compound  symmetry  case  functional  result
VIr$_{2}$Zn  #123  193Ir Mössbauer spectrum  DFT (r2SCAN)  Ir isomer shift relative to Ir metal 0.53 mm/s
ZrNb$_{5}$C$_{5}$  #12  (101) surface plane  DFT (r2SCAN)  specific surface energy 1.89 J/m^2